Simulation summary

[r2SCAN+rVV10] Ba3HfS5 [P4/mmm]: crystal density = 4.76 g/cm3, energy relative to competing phases = 48 meV atom⁻¹, atomisation energy per atom = 5.46 eV/atom
[DFT (PBE)] LaBeSi [P-6m2]: crystal density = 4.81 g/cm3, energy relative to competing phases = -26 meV atom⁻¹, atomisation energy per atom = 4.72 eV/atom, N(EF) = 0.74 per eV per atom
[r2SCAN meta-GGA] B1 Cu1 S1 Se1 [Cc, no. 9]: crystal density = 4.99 g/cm3, energy relative to competing phases = 35 meV atom⁻¹, atomisation energy per atom = 4.20 eV/atom
[r2SCAN meta-GGA] Ga1 Ir1 Re2 [P3̄m1, no. 164], ISPIN = 1: crystal density = 17.91 g/cm3, atomisation energy per atom = 6.33 eV/atom, N(EF) = 0.64 per eV per atom
[r2SCAN meta-GGA] freieslebenite (AgPbSbS₃): crystal density = 5.97 g/cm3, energy relative to competing phases = 6 meV atom⁻¹, atomisation energy per atom = 3.24 eV/atom; vs observed: density = 6.3 g/cm³ (freieslebenite)
[r2SCAN meta-GGA] F7 Mg2 Tl3 [I4/mmm, no. 139]: crystal density = 6.11 g/cm3, energy relative to competing phases = 135 meV atom⁻¹, atomisation energy per atom = 4.06 eV/atom
[rev-vdW-DF2] Bi3Ir2I3 [R32]: crystal density = 10.08 g/cm3, energy relative to competing phases = 264 meV atom⁻¹, N(EF) = 0.19 per eV per atom
[DFT-LDA] C2 Fe1 N2 [P3̄1m, no. 162]: crystal density = 3.08 g/cm3, N(EF) = 0.64 per eV per atom; vs observed: C2 Fe1 N2 (amorphous): density = 1.6 g/cm³
[r2SCAN meta-GGA] Fe1 Li2 O6 Te1 [Pc, no. 7]: crystal density = 4.79 g/cm3, atomisation energy per atom = 4.30 eV/atom
[r2SCAN meta-GGA] Br3 Cl2 La1 O4 [C2/m, no. 12]: crystal density = 4.06 g/cm3, atomisation energy per atom = 3.01 eV/atom
[r2SCAN meta-GGA] LiAlTiO4 [P4122]: crystal density = 3.55 g/cm3, energy relative to competing phases = 34 meV atom⁻¹, atomisation energy per atom = 6.13 eV/atom
[HSE06 hybrid DFT] As2 Ca1 Sn2 [P3̄m1, no. 164]: crystal density = 5.10 g/cm3, energy relative to competing phases = 28 meV atom⁻¹
[r2SCAN meta-GGA] Tl1 Yb1 [Pm3̄m, no. 221]: crystal density = 11.43 g/cm3, energy relative to competing phases = -117 meV atom⁻¹, atomisation energy per atom = 2.59 eV/atom, N(EF) = 0.71 per eV per atom
[r2SCAN+rVV10] ordered Ga₀.₈Al₀.₂As [I4̄, no. 82]: crystal density = 5.01 g/cm3, energy relative to competing phases = 3 meV atom⁻¹, atomisation energy per atom = 3.59 eV/atom
[r2SCAN meta-GGA] Be1 Ge1 Ti1 [Pnma, no. 62]: crystal density = 5.51 g/cm3, energy relative to competing phases = -16 meV atom⁻¹, atomisation energy per atom = 4.61 eV/atom, N(EF) = 0.18 per eV per atom
[r2SCAN+rVV10] Cl5 Rb1 Sr2 [I4/mcm, no. 140]: crystal density = 3.27 g/cm3, energy relative to competing phases = 37 meV atom⁻¹, atomisation energy per atom = 4.17 eV/atom
[r2SCAN meta-GGA] Bi1 Pd2 Pr1 [Fm3̄m, no. 225]: crystal density = 10.70 g/cm3, N(EF) = 0.317 per eV per atom
[DFT (PBE)] MgIn2S4 [I-4]: crystal density = 3.44 g/cm3, energy relative to competing phases = 20 meV atom⁻¹, atomisation energy per atom = 3.44 eV/atom; vs observed: MgIn2S4 (spinel, Fd-3m): density = 4.132 g/cm³ (X-ray density)
[r2SCAN meta-GGA] Ca2 Cu2 Ge3 Zn1 [Amm2, no. 38]: crystal density = 5.38 g/cm3, energy relative to competing phases = 28 meV atom⁻¹, atomisation energy per atom = 3.60 eV/atom, N(EF) = 0.36 per eV per atom
[r2SCAN+rVV10] P1 Pt1 Sc1 [F4̄3m, no. 216]: crystal density = 8.39 g/cm3, energy relative to competing phases = 143 meV atom⁻¹, atomisation energy per atom = 5.85 eV/atom
[r2SCAN meta-GGA] As4 Fe4 La1 Rb1 [P4/mmm, no. 123]: crystal density = 5.95 g/cm3, atomisation energy per atom = 4.04 eV/atom, N(EF) = 0.29 per eV per atom
[r2SCAN+U] Ba1 Co1 F4 [Cmc2₁, no. 36]: crystal density = 5.04 g/cm3, energy relative to competing phases = -7 meV atom⁻¹; vs observed: density = 4.98 g/cm³ (single crystal)
[r2SCAN meta-GGA] Mo3 Nb2 O14 [Cm, no. 8]: crystal density = 4.33 g/cm3, energy relative to competing phases = 33 meV atom⁻¹, atomisation energy per atom = 6.00 eV/atom
[r2SCAN meta-GGA] Ac2 Rh3 Zn1 [R3̄m, no. 166]: crystal density = 11.33 g/cm3, energy relative to competing phases = 55 meV atom⁻¹, atomisation energy per atom = 4.75 eV/atom, N(EF) = 0.50 per eV per atom